DFT results

Crystal	Space group	Case	Functional	Margin from the conduction edge up to the lowest empty d level by G0W0 from r2SCAN [eV]
Cr2O2(TeO3)	P-1	start: r²SCAN	spin-polarised G0W0@r2SCAN	0.00
ilmenite-type MnNiO3	R-3, rhombohedral	start: r²SCAN	spin-polarised G0W0@r2SCAN	0.00